| Compound | Symmetry | Theory | Remark | Result |
|---|---|---|---|---|
| Si (silicon) | - | SevenNet-l3i5 (machine-learned potential) | - | volume of the conventional unit cell (8 atoms) 163.4 Å³ |
| tetragonal ScNbS4 | I-4, tetragonal | MACE-MPA-0 (machine-learned potential) | - | volume of the conventional unit cell 354.2 Å³; number of atoms in the cell 12 |
| LaPt2Al3 | Cmcm | r²SCAN | - | volume of the conventional unit cell 453.8 Å³; number of formula units Z 4 |
| rhombohedral Sc2GaAlO6 | R3, rhombohedral | MACE-MPA-0+D3(BJ) (machine-learned potential) | - | volume of the conventional unit cell (hexagonal axes) 313.0 Å³; number of formula units Z 3 |
| trigonal FeTe2 (iron ditelluride) | P-3m1, trigonal | rev-vdW-DF2 | not the ground state | volume of the conventional unit cell (3 atoms) 68.41 Å³ |
| trigonal Co3Ni2Cu | P-3m1, trigonal | GGA-PBE | - | volume of the conventional unit cell (Z = 1) 66.16 Å³ |
| triclinic Ir2AlInO8 | P-1, triclinic | r²SCAN | - | volume of the conventional unit cell 130.1 Å³; number of formula units Z 1 |
| kappa-alumina | - | PET-MAD-S 1.6 (machine-learned potential) | - | volume of the conventional unit cell (40 atoms) 359.8 Å³ |